Calculated properties

orthorhombic ScMgZrIn (Pmmm) | r2SCAN meta-GGA | Vzz at the Sc nucleus: 2.30 ×10²¹ V/m² | Sc quadrupolar asymmetry parameter ηQ: 0.55 | absolute value of eQV_zz/h at the scandium nucleus: 12.2 MHz | highest Sc NQR frequency: 2.53 MHz | Vzz at the Mg nucleus: -1.49 ×10²¹ V/m² | Mg quadrupolar asymmetry parameter ηQ: 0.56